Computed values

With r2SCAN+rVV10, we obtain for monoclinic thallium cadmium chloride Tl$_5$Cd$_2$Cl$_{12}$ (C2/m, monoclinic) a unit cell volume of 1058 Å³ and a number of formula units Z of 2.
With LDA, we obtain for tetragonal intermetallic Zr$_5$Ru$_3$ (P4/mmm, tetragonal) a unit cell volume of 141.4 Å³ and a number of atoms in the cell of 8.